Simulation summary

| compound | symmetry | system | functional | result |
|---|---|---|---|---|
| C8H12B2N4O5 | P21212 | - | r2SCAN+rVV10 | field gradient Vzz (B) 2.94 ×10²¹ V/m²; field gradient's asymmetry (B) 0.20; quadrupole coupling size (B) 2.88 MHz; highest NQR line (B) 1.45 MHz |
| magnesium dimolybdate (MgMo2O7) | P21/c | (11-2) facet, outermost layer O (out of 3 O), subsurface O (out of MoO2), half a layer of O, O, MoO (out of MoO2), MoO, 2 O (out of 3 O) and MgO, from the bulk band edges | r²SCAN | surface ionization energy 9.23 eV |
| ZrTiPd | P4/mmm | - | GGA-PBEsol | elastic constant C33 161.0 GPa; elastic constant C44 75.29 GPa; Drude plasma energy (mean over directions) 3.841 eV; Drude plasma energy (in the basal plane) 4.064 eV; Drude plasma energy (along c) 3.349 eV; resistivity times mean free path, ρλ (mean over directions) 13.52 10⁻¹⁶ Ω m² |
| LaYGa3 | Cmcm | - | r²SCAN | unscreened plasma energy of free electrons 2.63 eV; least unscreened plasma energy over polarisations 1.79 eV; lowest plasmon 13.23 eV; sunlight absorbed by an opaque piece 50 %; daylight through a 10 nm film 32 %; width of hyperbolic range 0.03 eV |
| Fe3Ni | P4/mmm | - | r²SCAN | magnetisation 2.33 T; spin polarisation at Fermi level -64 % |
| Cu6CoGeS8 | F-43m | - | r²SCAN | field gradient Vzz (Cu) -0.83 ×10²¹ V/m²; field gradient's asymmetry (Cu) 0.45; quadrupole coupling size (Cu) 4.40 MHz; highest NQR line (Cu) 2.27 MHz; field gradient Vzz (Co) 0.00 ×10²¹ V/m²; field gradient Vzz (Ge) 0.00 ×10²¹ V/m² |
| Pt5InSi | P4/mmm | - | r²SCAN | rms displacement along one axis at 298 K (Pt) 0.073 Å; rms displacement along one axis at 298 K (In) 0.077 Å; rms displacement along one axis at 298 K (Si) 0.070 Å |
| lanthanum diarsenide (LaAs2) | P21/c | (001) facet, 20.3 Å film | HSE | surface electron affinity 3.22 eV |